YSc3Pd4 in P4/mmm, #123 by DFT-r2SCAN => E_above_hull 27 meV/atom, atomisation energy per atom 4.96 eV atom⁻¹, DOS at E_F 0.59 per eV per atom, Sommerfeld constant without mass enhancement 11.20 mJ/(mol K²), mass per unit volume 7.18 g/cc
Ba3AlO in Pm-3m, #221 by r²SCAN+rVV10 => E_above_hull 17 meV/atom, atomisation energy per atom 3.90 eV atom⁻¹, DOS at E_F 0.69 per eV per atom, Sommerfeld constant without mass enhancement 8.20 mJ/(mol K²), mass per unit volume 4.69 g/cc
SrAl in R-3m by r²SCAN+rVV10 => E_above_hull 32 meV/atom, atomisation energy per atom 3.07 eV atom⁻¹, DOS at E_F 0.40 per eV per atom, Sommerfeld constant without mass enhancement 1.90 mJ/(mol K²), mass per unit volume 2.59 g/cc [observed: SrAl (phase not stated): density 2.782 g/cm³ (X-ray density)]
SrMgAu2Al in I-4m2, #119 by DFT-r2SCAN => E_above_hull 7 meV/atom, atomisation energy per atom 3.46 eV atom⁻¹, DOS at E_F 0.52 per eV per atom, Sommerfeld constant without mass enhancement 6.10 mJ/(mol K²), mass per unit volume 7.88 g/cc, formation energy per atom including spin-orbit coupling -0.697 eV atom⁻¹
Sc3RhIn3Ge2 in P-62m, #189 by DFT-r2SCAN => E_above_hull 35 meV/atom, atomisation energy per atom 4.30 eV atom⁻¹, DOS at E_F 0.31 per eV per atom, Sommerfeld constant without mass enhancement 6.57 mJ/(mol K²), mass per unit volume 6.78 g/cc
lacunar spinel AlV4S8 in F-43m, #216 by DFT-r2SCAN => E_above_hull 0.0 meV/atom, atomisation energy per atom 4.74 eV atom⁻¹, DOS at E_F 0.22 per eV per atom, Sommerfeld constant without mass enhancement 6.9 mJ/(mol K²), mass per unit volume 3.54 g/cc
La2ScPd2 in P4/mbm, #127 by DFT-r2SCAN => E_above_hull 56 meV/atom, atomisation energy per atom 4.68 eV atom⁻¹, DOS at E_F 1.12 per eV per atom, Sommerfeld constant without mass enhancement 13.15 mJ/(mol K²), mass per unit volume 7.06 g/cc
Co2MnIn in P4/mmm, #123 by DFT-r2SCAN => E_above_hull 146 meV/atom, atomisation energy per atom 3.74 eV atom⁻¹, DOS at E_F 0.57 per eV per atom, Sommerfeld constant without mass enhancement 5.40 mJ/(mol K²), mass per unit volume 8.85 g/cc